As measured, Ga0.75Al0.25As (alloy, F-43m) has a band gap of 1.81 eV (film, 300 K, direct, reflectivity). Within HSE06, luzonite Ga3AlAs4 is found to have a computed band gap of 1.7 eV.

Within HSE06, CdZn2As2 (I4_1/acd) is found to have a computed band gap of 0.8 eV.

A (110) slab of GdNi2B2 (C2/c) was studied in r2SCAN, where its γ_surf equals 1.9 J m-2.

Within r2SCAN, TiAs2O7 (P2_1/c) (300 K) is found to have a third- to second-order force ratio F_3/F_2 in percent at classical thermal displacements of 15, a percentage contribution of four-phonon processes to the scattering of heat-carrying phonons of 21 and a wave-like tunneling share of κ_L in percent of 22.

Within PBEsol, Sr2Ir2GaSi (P4mm) is found to have a frequency of the lowest Γ-point optical mode (negative values denote imaginary frequencies) of 104.3 cm⁻¹, an ab-plane electron-phonon resistivity at 300 K of 32.66 μΩ·cm, a c-axis resistivity due to electron-phonon scattering at 300 K of 22.82 μΩ·cm, an EPC constant λ of 0.251 and an electron MFP at 300 K of 7.714 nm.

MgIn3Sn3 (R-3) was studied in r2SCAN, where its ρλ product along the least favorable axis equals 13.2 ×10⁻¹⁶ Ω m².

Within r2SCAN with HSE06 band edges, largely disordered NiZr/a-Al2O3, with 7 interfacial O atoms per nm² (remark: a learned potential made the glass; doubtful) is found to have a Φ_Bp of 4.882 eV.

Within r2SCAN, Ti2NiSi2 (C2/m) is found to have a ⟨ε_2^inter⟩ (800–2500 nm) of 34.

SiGe (P-4m2) (+3% uniaxial strain along [100]) was studied in rSCAN, where its computed lowest direct bandgap equals 0.436 eV.

P-31m BaSb2O6(10-11) on P42/nmc ZrO2(001) was studied in r2SCAN+rVV10, where its interface separation energy equals 1.83 J m-2, its closest atomic contact across the interface equals 1.95 Å and its potential step due to the interface dipole equals -0.734 eV.

SrFeRuO6 (P312) was studied in HSE06, where its computed band gap equals 1.7 eV.

Yb2Cu(BO3)2 (C2/m) was studied in r2SCAN, where its closest B–O contact distance equals 1.36 Å, its closest Cu–O contact distance equals 2.08 Å and its closest Yb–O contact distance equals 2.33 Å.